r2SCAN meta-GGA predicts that orthorhombic CdGaON in #29 has a bulk modulus of 148 GPa.
r²SCAN+rVV10 gives rhombohedral FrTlH in #166 a states at the Fermi level per eV per atom of its element (Tl 6s) of 0.001, a states at the Fermi level per eV per atom of its element (Tl 6p) of 0.18 and a states at the Fermi level per eV per atom of its element (H 1s) of 0.00.
r2SCAN meta-GGA predicts that Hf4C2BiTe in P-6m2 has an interband ε2 (3 eV) of 10 and an interband ε2 (5 eV) of 13.
r2SCAN meta-GGA gives orthorhombic NbFeSi in #63 a mean Bader charge (Nb) of 1.05 e, a mean Bader charge (Fe) of -0.18 e and a mean Bader charge (Si) of -0.87 e.
DFT (PBEsol) gives tetragonal In2GaPAs2 in #119 an elastic constant C44 of 42.51 GPa, a Poisson's ratio (Hill average) of 0.279, a Vickers hardness (empirical estimate) of 4.899 GPa, a longitudinal speed of sound in a polycrystal of 4.495 km/s, a transverse speed of sound in a polycrystal of 2.488 km/s and an elastic Debye temperature of 280.9 K.
r2SCAN meta-GGA predicts that orthorhombic LaRu in #62 has an interband ε2 (3 eV) of 19 and an interband ε2 (5 eV) of 7.3.
HSE06 hybrid DFT gives monoclinic K2CoCl4F2 in #12 a calculated band gap of 1.77 eV.
r2SCAN meta-GGA gives the 193Ir Mössbauer spectrum of NbIrPd in Cmcm an isomer shift against Ir metal (Ir) of 1.02 mm/s.
r2SCAN meta-GGA gives NiIrCu in Cmcm a quadrupole coupling size (Cu) of 5.65 MHz and a highest NQR line (Cu) of 2.85 MHz.
DFT (PBEsol) predicts that tetragonal In5P2As3 in #119 has a bulk modulus of 59 GPa.
r²SCAN+rVV10 predicts that Sr2InN in P21/m has a mean Bader basin volume (Sr) of 20.9 Å³, a mean Bader basin volume (In) of 45.5 Å³ and a mean Bader basin volume (N) of 21.3 Å³.
r2SCAN meta-GGA predicts that CaC2 in Immm has a static dielectric constant of 8.8.
r²SCAN+rVV10 and r²SCAN predicts that orthorhombic Hg2BeTe3 in #36 has an elastic constant (C44) of 16.1 GPa, an elastic constant (C55) of 15.9 GPa and an elastic constant (C66) of 18.6 GPa.
r2SCAN meta-GGA predicts that orthorhombic SrAuGa in #44 has an interband ε2 (0.5 eV) of 38, an interband ε2 (0.75 eV) of 18, an interband ε2 (1 eV) of 22, an interband ε2 (1.25 eV) of 23, an interband ε2 (1.5 eV) of 27 and an interband ε2 (2 eV) of 17.
rev-vdW-DF2 predicts that Al6Te7Se in Pm (at 2 GPa) has a density of states within about 0.4 eV of the Fermi level of 0.207 states/eV per atom.
the RPA on the volume (on r²SCAN's orbitals) gives cubic Cs4AgAu3 in #229 a volume by the RPA of 39.04 Å³ per atom.
CCSD(T) embedded in RPA+ gives interstitial C diffusion in bixbyite scandium sesquioxide (q=+4) (remark: this method missed its lab check) a migration barrier (in all three dimensions) of 1.98 eV.
r²SCAN+rVV10 gives monoclinic Na5LiBr6 in #12 an energy above hull of 7 meV/atom, a cohesive energy of 3.13 eV/atom and a density of 3.36 g/cm³.
AMSET without the carriers' screening of phonons (r²SCAN's bands fitted to HSE06's, with spin-orbit coupling) predicts that Mg2Mo3O8 in P63mc has a mobility of electrons at 900 K by AMSET of 0.0 cm²/(V s), a peak power factor with electrons at 900 K by AMSET of 1.3 μW/(cm K²), a Seebeck coefficient with 10¹⁹ electrons per cm³ at 900 K by AMSET of -635 μV/K, a peak figure of merit with electrons at 900 K for an assumed lattice of 0.12, a mobility of electrons at 900 K by AMSET along the second-best axis of 0.0 cm²/(V s) and a rate at which polar phonons scatter electrons in the pure crystal at 900 K of 434.9 per ps.
r²SCAN+D4 predicts that neutral antisite B on the Sb sublattice in rhombohedral B4PAs2Sb in #160 (pure-element reservoirs, 32-atom supercell) has a formation energy of 0.99 eV.
r²SCAN+rVV10 predicts that MgGaAlSe4 in I-4 has a bulk modulus of 40 GPa.
vdW-DF-C09 predicts that O-site H (site 1 of 3) in monoclinic Bi2SO6 in #15 (doped with 8.33% hydrogen) has a calculated widest gap near the Fermi level of 2.370 eV and a calculated gap between filled and empty levels of 0.000 eV.
Measurements on Nb5Ge3 (I4/mcm) find a density of 8.55 g/cm³ (W5Si3 type, X-ray density). r2SCAN meta-GGA gives tetragonal Nb5Ge3 a shear modulus of 103 GPa, a Young's modulus of 261 GPa, a Poisson ratio of 0.27, a density of 8.50 g/cm³, a hydrostatic bulk modulus of 189 GPa and a universal anisotropy index of 0.15.
r²SCAN+rVV10 gives Fm-3m Pt(100) on Pnma GeSe(100) (remark: this method failed a lab check: work of separation) a work of separation of 2.09 J/m².
r2SCAN meta-GGA gives hexagonal HfTi2B6 in #191 a mean Bader basin volume (Hf) of 11.0 Å³, a mean Bader basin volume (Ti) of 8.6 Å³ and a mean Bader basin volume (B) of 8.8 Å³.
r²SCAN with HSE06 band edges gives Si on As's site in chalcopyrite BeSiAs2 in I-42d (in the growth that favours it most) a formation energy with Fermi level in mid gap of 0.89 eV.
r2SCAN meta-GGA predicts that trigonal Ra6Ru3O12Cl2 in #164 has an energy above hull of 7 meV/atom, a cohesive energy of 5.04 eV/atom, a density of 6.76 g/cm³ and a formation energy with spin-orbit coupling of -2.244 eV/atom.
r²SCAN+U gives the (100) surface of Mn2SiO4 in Pnma (ending in Mn over 2 O) a surface energy of 0.84 J/m².
r2SCAN meta-GGA gives TaFeIrPt in Pmmm a colour CIELAB (L*) of 82, a colour CIELAB (a*) of -1, a colour CIELAB (b*) of -2 and a colour CIELAB (C*) of 3.
HSE06 + spin-orbit coupling predicts that hole-type charge carriers in corundum-type Mg4Nb2O9 has a Seebeck coefficient at 600 K (doping 1e+18 per cm³) of 789 μV/K, a Seebeck coefficient at 600 K (doping 1e+19 per cm³) of 590 μV/K, a Seebeck coefficient at 600 K (doping 1e+20 per cm³) of 393 μV/K and a Seebeck coefficient at 600 K (doping 1e+21 per cm³) of 202 μV/K.
r²SCAN+rVV10 with HSE06 band edges gives Cd-site Nd in tetragonal Cd2SeS in #115 (under the most favorable growth conditions for the defect) a formation energy with Fermi level at valence band top (charge +1) of -0.19 eV and a formation energy with Fermi level at valence band top (charge 0) of 1.55 eV.
DFT (PBEsol) predicts that tetragonal CuTa2Sb3 in #115 has a density of states within about 0.2 eV of the Fermi level of 0.545 states/eV per atom, a shear modulus (Hill average) of 80.59 GPa, a Young's modulus (Hill average) of 203.2 GPa, an elastic constant C11 of 203.4 GPa, an elastic constant C12 of 111.6 GPa and an elastic constant C13 of 95.96 GPa.